Calculated properties

Task: estimate the r2SCAN + spin-orbit coupling result for orthorhombic HfCu$_{2}$Cs$_{2}$Te$_{4}$ [C222, no. 21].
Answer: valence spin splitting 13 meV, valence spin splitting coefficient α 0.15 eV Å, conduction spin splitting 0.00 meV and conduction spin splitting coefficient α 0.14 eV Å

Task: estimate the r2SCAN + spin-orbit coupling result for orthorhombic ScSeAt [Pmmn, no. 59].
Answer: valence spin splitting 0.00 meV, valence spin splitting coefficient α 0.00 eV Å, conduction spin splitting 0.00 meV and conduction spin splitting coefficient α 0.00 eV Å

Q: What does r2SCAN + spin-orbit coupling give for CdIn2TiO6 [R3]?
A: The valence spin splitting is 7 meV and the conduction spin splitting is 0.00 meV.

Task: estimate the r2SCAN + spin-orbit coupling result for RbAgZrBr6 [P-31c].
Answer: valence spin splitting 0.00 meV, valence spin splitting coefficient α 0.00 eV Å, conduction spin splitting 0.00 meV and conduction spin splitting coefficient α 0.00 eV Å

Task: estimate the r2SCAN + spin-orbit coupling result for monoclinic PaSr$_{2}$Cs$_{3}$Se$_{6}$ [C2/m, no. 12].
Answer: valence spin splitting 0.00 meV, valence spin splitting coefficient α 0.00 eV Å, conduction spin splitting 0.00 meV and conduction spin splitting coefficient α 0.00 eV Å

Q: What does r2SCAN + spin-orbit coupling give for monoclinic InKGe$_{2}$O$_{6}$ [C2/c, no. 15]?
A: The valence spin splitting is 0.00 meV, the valence spin splitting coefficient α is 0.00 eV Å, the conduction spin splitting is 0.00 meV and the conduction spin splitting coefficient α is 0.00 eV Å.

Q: What does r2SCAN + spin-orbit coupling give for C14H12N2O2 [Pc]?
A: The valence spin splitting is 0.00 meV and the conduction spin splitting is 0.00 meV.

Q: What does r2SCAN + spin-orbit coupling give for monoclinic CdAg$_{2}$Tl$_{2}$F$_{6}$ [C2/m, no. 12]?
A: The valence spin splitting is 0.00 meV, the valence spin splitting coefficient α is 0.00 eV Å, the conduction spin splitting is 0.00 meV and the conduction spin splitting coefficient α is 0.00 eV Å.

Q: What does r2SCAN + spin-orbit coupling give for tetragonal AcLiCl$_{4}$ [I4$_{1}$/a, no. 88]?
A: The valence spin splitting is 0.00 meV, the valence spin splitting coefficient α is 0.00 eV Å, the conduction spin splitting is 0.00 meV and the conduction spin splitting coefficient α is 0.00 eV Å.

Task: estimate the r2SCAN + spin-orbit coupling result for triclinic C$_{14}$H$_{14}$Cl$_{2}$N$_{2}$O$_{4}$ [P$\bar{1}$, no. 2].
Answer: valence spin splitting 0.00 meV, valence spin splitting coefficient α 0.00 eV Å, conduction spin splitting 0.00 meV and conduction spin splitting coefficient α 0.00 eV Å

Task: estimate the r2SCAN + spin-orbit coupling result for tetragonal RbLaSiC$_{4}$N$_{8}$ [I$\bar{4}$, no. 82].
Answer: valence spin splitting 0.00 meV and conduction spin splitting 33 meV

Task: estimate the r2SCAN + spin-orbit coupling result for monoclinic Sr$_{2}$NCl$_{3}$ [C2/m, no. 12].
Answer: valence spin splitting 0.00 meV, valence spin splitting coefficient α 0.00 eV Å, conduction spin splitting 0.00 meV and conduction spin splitting coefficient α 0.00 eV Å